Simulation summary

Q: What does r2SCAN give for SrReF₆ (space group R3̄, No. 148)?
A: The cell volume (hexagonal axes) is 492.0 Å³ and the number of formula units Z is 3.

Task: estimate the r2SCAN+rVV10 result for Rb₃ScSb₂Te₆ (space group C2/m, No. 12).
Answer: conventional cell volume (24 atoms) 859.7 Å³

Task: estimate the PBEsol result for InCu₅ (space group P3̄m1, No. 164).
Answer: cell volume 80.61 Å³ and number of formula units Z 1

Q: What does revTPSS give for monoclinic HfO₂ (space group P2₁/c, No. 14)?
A: The unit cell volume is 137.2 Å³ and the number of atoms in the cell is 12.